| Formula | Space group | Case | Theory | Minimum optical phonon frequency ω<sub>min</sub> at the Γ point (imaginary modes negative) [cm⁻¹] |
|---|---|---|---|---|
| SrCaSb4 | P-1 | +1% biaxial strain in the (001) plane, other dimensions held | PET-OMat-S (machine-learned potential) | 34.31 |